Computed values

We ran r2SCAN on a neutral strontium vacancy in Zn$_{2}$SrGe$_{2}$ in No. 139 (at the Sr-rich extreme) and found that its unrelaxed formation energy is 2.73 eV.